Computed values

Li4MnWO6 (C2) by r2SCAN+U -> saturation magnetization 0.52 T
Rb6VP4 (P63mc) by r2SCAN+rVV10 -> saturation magnetization 0.031 T, spin polarisation at the Fermi level -100 %
HgPu(SO4)2 (C2/m) by r2SCAN+rVV10 -> saturation magnetization 0.23 T, spin polarisation at the Fermi level 100 %
L12 Pd3Pt by DFT (r2SCAN) -> saturation magnetization 0.29 T, spin polarisation at the Fermi level -42 %
Sc2V4Ga3C3 (C2/c) by DFT (r2SCAN) -> saturation magnetization 0.068 T, spin polarisation at the Fermi level 21 %
Ba2MgCuZn2 (Ibam) by DFT (r2SCAN) -> saturation magnetization 0.036 T, spin polarisation at the Fermi level 0.0 %
Ta2Ru3Rh3 (Pmmm) by DFT (r2SCAN) -> saturation magnetization 0.025 T, spin polarisation at the Fermi level -3 %
Pu3HfO7 (Cmcm) by DFT (r2SCAN) -> saturation magnetization 1.05 T, spin polarisation at the Fermi level 100 %
RbMnH4 (C2/m) by DFT (r2SCAN) -> saturation magnetization 0.42 T, spin polarisation at the Fermi level 100 %
Ti6Rh2Al (C2/m) by DFT (r2SCAN) -> saturation magnetization 0.20 T, spin polarisation at the Fermi level -2 %
Mo2Ni3Si (Amm2) by DFT (r2SCAN) -> saturation magnetization 0.10 T, spin polarisation at the Fermi level 20 %
Na2CeCuF8 (P-1) by r2SCAN+U -> saturation magnetization 0.073 T